DFT results

At the DFT-r2SCAN level, orthorhombic Ag2 Ca1 Ga1 in #62 shows an energy above hull of 20 meV/atom, a cohesive energy of 2.99 eV/atom, a states at Fermi level of 0.31 per eV per atom, an unenhanced Sommerfeld coefficient of 2.92 mJ/(mol K²) and a density of 6.52 g/cm³.
At the DFT-r2SCAN level, tetragonal Ag1 Hf1 Pd6 in #123 shows an energy above hull of 20 meV/atom, a cohesive energy of 4.71 eV/atom, a states at Fermi level of 0.79 per eV per atom, an unenhanced Sommerfeld coefficient of 14.88 mJ/(mol K²), a density of 12.24 g/cm³ and a formation energy with spin-orbit coupling of -0.478 eV/atom.
At the DFT-r2SCAN level, tetragonal Al1 Au2 Cu1 in #123 shows an energy above hull of 23 meV/atom, a cohesive energy of 3.82 eV/atom, a states at Fermi level of 0.25 per eV per atom, an unenhanced Sommerfeld coefficient of 2.40 mJ/(mol K²), a density of 13.24 g/cm³ and a formation energy with spin-orbit coupling of -0.256 eV/atom.
At the DFT-r2SCAN level, tetragonal Ag1 As1 Cu1 S4 in #82 shows an energy above hull of 91 meV/atom, a cohesive energy of 3.17 eV/atom, a states at Fermi level of 0.61 per eV per atom, an unenhanced Sommerfeld coefficient of 10.08 mJ/(mol K²) and a density of 3.94 g/cm³.
At the DFT-r2SCAN level, Y2PSe in R-3m shows an energy above hull of 0.0 meV/atom, a cohesive energy of 5.59 eV/atom, a states at Fermi level of 0.33 per eV per atom, an unenhanced Sommerfeld coefficient of 3.12 mJ/(mol K²) and a density of 5.09 g/cm³.
At the DFT-r2SCAN level, tetragonal Al1 La2 Mg1 N1 in #123 shows an energy above hull of 92 meV/atom, a cohesive energy of 4.33 eV/atom, a states at Fermi level of 0.26 per eV per atom, an unenhanced Sommerfeld coefficient of 3.05 mJ/(mol K²) and a density of 4.90 g/cm³.
According to r2SCAN+rVV10, rhombohedral Mo2 Se2 Ta1 Te4 in #160 has an energy above hull of 1 meV/atom, a cohesive energy of 4.49 eV/atom, a states at Fermi level of 0.24 per eV per atom, an unenhanced Sommerfeld coefficient of 5.13 mJ/(mol K²), a density of 7.85 g/cm³ and a formation energy with spin-orbit coupling of -0.510 eV/atom.
According to DFT-r2SCAN, ZrTi3 in Pmmn has an energy above hull of 46 meV/atom, a cohesive energy of 4.89 eV/atom, a states at Fermi level of 0.94 per eV per atom, an unenhanced Sommerfeld coefficient of 8.88 mJ/(mol K²) and a density of 5.17 g/cm³.
According to DFT-r2SCAN, Zr3ZnO in Cmcm has an energy above hull of 0.0 meV/atom, a cohesive energy of 5.61 eV/atom, a states at Fermi level of 0.63 per eV per atom, an unenhanced Sommerfeld coefficient of 7.35 mJ/(mol K²) and a density of 6.96 g/cm³.
According to DFT-r2SCAN, Sr3Mg2 in P4/mmm has an energy above hull of 34 meV/atom, a cohesive energy of 1.79 eV/atom, a states at Fermi level of 0.96 per eV per atom, an unenhanced Sommerfeld coefficient of 11.30 mJ/(mol K²) and a density of 2.53 g/cm³.
According to r2SCAN+rVV10, monoclinic Se6 Tl2 U2 Zr1 in #12 has an energy above hull of 36 meV/atom, a cohesive energy of 4.82 eV/atom, a states at Fermi level of 0.07 per eV per atom, an unenhanced Sommerfeld coefficient of 1.8 mJ/(mol K²), a density of 7.21 g/cm³ and a formation energy with spin-orbit coupling of -1.245 eV/atom.
According to DFT-r2SCAN, orthorhombic Pd3 Pt3 Sc2 in #47 has an energy above hull of 2 meV/atom, a cohesive energy of 5.67 eV/atom, a states at Fermi level of 0.72 per eV per atom, an unenhanced Sommerfeld coefficient of 13.52 mJ/(mol K²), a density of 13.13 g/cm³ and a formation energy with spin-orbit coupling of -0.978 eV/atom.
At the DFT-r2SCAN level, tetragonal Ir1 Mn6 Ru1 in #83 shows an energy above hull of 5 meV/atom, a cohesive energy of 4.35 eV/atom, a states at Fermi level of 0.60 per eV per atom, an unenhanced Sommerfeld coefficient of 11.28 mJ/(mol K²), a density of 9.36 g/cm³ and a formation energy with spin-orbit coupling of -0.249 eV/atom.
At the r2SCAN+rVV10 level, monoclinic Cr1 S6 Sb2 in #12 shows an energy above hull of 57 meV/atom, a cohesive energy of 3.52 eV/atom, a states at Fermi level of 0.26 per eV per atom, an unenhanced Sommerfeld coefficient of 5.49 mJ/(mol K²), a density of 4.13 g/cm³ and a formation energy with spin-orbit coupling of -0.421 eV/atom.
At the DFT-r2SCAN level, orthorhombic Ba2 Cu1 Pd1 Sn4 in #38 shows an energy above hull of 10 meV/atom, a cohesive energy of 3.76 eV/atom, a states at Fermi level of 0.42 per eV per atom, an unenhanced Sommerfeld coefficient of 8.00 mJ/(mol K²), a density of 6.88 g/cm³ and a formation energy with spin-orbit coupling of -0.626 eV/atom.
At the DFT-r2SCAN level, HfZr2NiPd3As4 in Pm shows an energy above hull of 17 meV/atom, a cohesive energy of 5.08 eV/atom, a states at Fermi level of 0.13 per eV per atom, an unenhanced Sommerfeld coefficient of 3.3 mJ/(mol K²), a density of 8.91 g/cm³ and a formation energy with spin-orbit coupling of -0.879 eV/atom.
At the r2SCAN+rVV10 level, Na2TeCl5 in Cmcm shows an energy above hull of 101 meV/atom, a cohesive energy of 2.77 eV/atom, a states at Fermi level of 0.06 per eV per atom, an unenhanced Sommerfeld coefficient of 1.20 mJ/(mol K²), a density of 2.53 g/cm³ and a formation energy with spin-orbit coupling of -1.350 eV/atom.
At the DFT-r2SCAN level, tetragonal In1 La2 Pd4 Sb3 in #115 shows an energy above hull of 12 meV/atom, a cohesive energy of 4.39 eV/atom, a states at Fermi level of 0.38 per eV per atom, an unenhanced Sommerfeld coefficient of 9.0 mJ/(mol K²), a density of 8.66 g/cm³ and a formation energy with spin-orbit coupling of -0.957 eV/atom.
According to DFT-r2SCAN, tetragonal Al3 Hf12 Sn1 in #123 has an energy above hull of 25 meV/atom, a cohesive energy of 5.90 eV/atom, a states at Fermi level of 0.72 per eV per atom, an unenhanced Sommerfeld coefficient of 27.0 mJ/(mol K²), a density of 11.86 g/cm³ and a formation energy with spin-orbit coupling of -0.246 eV/atom.
At the DFT-r2SCAN level, hexagonal Ga1 N2 Zr3 in #194 shows an energy above hull of 65 meV/atom, a cohesive energy of 6.39 eV/atom, a states at Fermi level of 0.46 per eV per atom, an unenhanced Sommerfeld coefficient of 6.48 mJ/(mol K²) and a density of 6.99 g/cm³.
At the DFT-r2SCAN level, trigonal Ag2 Ga1 Y3 in #164 shows an energy above hull of 23 meV/atom, a cohesive energy of 3.94 eV/atom, a states at Fermi level of 0.69 per eV per atom, an unenhanced Sommerfeld coefficient of 9.84 mJ/(mol K²) and a density of 6.48 g/cm³.
According to DFT-r2SCAN, Cu6SnGe in P-6m2 has an energy above hull of 43 meV/atom, a cohesive energy of 3.77 eV/atom, a states at Fermi level of 0.25 per eV per atom, an unenhanced Sommerfeld coefficient of 4.72 mJ/(mol K²), a density of 8.97 g/cm³ and a formation energy with spin-orbit coupling of 0.044 eV/atom.
At the r2SCAN+U level, Eu2Co(SO4)2(TeO3)2 in P-1 shows an energy above hull of 0.0 meV/atom, a states at Fermi level of 0.34 per eV per atom, an unenhanced Sommerfeld coefficient of 16.8 mJ/(mol K²), a density of 5.12 g/cm³ and a formation energy with spin-orbit coupling of -1.972 eV/atom.
According to DFT-r2SCAN, Y2Ni2Sn in P4/mbm has an energy above hull of 37 meV/atom, a cohesive energy of 4.73 eV/atom, a states at Fermi level of 0.52 per eV per atom, an unenhanced Sommerfeld coefficient of 6.15 mJ/(mol K²), a density of 6.95 g/cm³ and a formation energy with spin-orbit coupling of -0.568 eV/atom.